SrGeTa2O8 in C2/m by PBEsol (remark: without LO-TO splitting) => highest optical phonon frequency at Γ 921 cm^-1
In2SrGe in P21/m, no. 11 by r²SCAN => orbital-resolved DOS at EF for Sr 4d (eV⁻¹ per Sr atom) 0.28, orbital-resolved DOS at EF for In 5s (eV⁻¹ per In atom) 0.057, orbital-resolved DOS at EF for In 5p (eV⁻¹ per In atom) 0.23, orbital-resolved DOS at EF for Ge 4s (eV⁻¹ per Ge atom) 0.056, orbital-resolved DOS at EF for Ge 4p (eV⁻¹ per Ge atom) 0.12
In2ZnSe3S in P1, no. 1 by r2SCAN and r2SCAN+rVV10 (remark: signs depend on the cell's orientation) => r63 (electronic contribution) -3.09 pm/V, r52 (electronic contribution) -3.10 pm/V, r41 (electronic contribution) -3.10 pm/V, r53 (electronic contribution) 0.26 pm/V, r31 (electronic contribution) 0.29 pm/V, r13 (electronic contribution) 0.06 pm/V
NiAu in R-3m, on the lattice of PdAu by AM05 => net spin moment 0.25 Bohr magnetons per atom